DFT-PBEsol predicts that a two-dimensional (2D) nanosheet of HfSn2S3Se3 (remark: doubtful) has an EA of 5.52 eV. r²SCAN+rVV10 predicts that the (10-14) face of KErTe2 in R-3m (Te-terminated, with KEr beneath, from the bulk band edges) (remark: 4f levels left out) has a surface EA of 3.10 eV.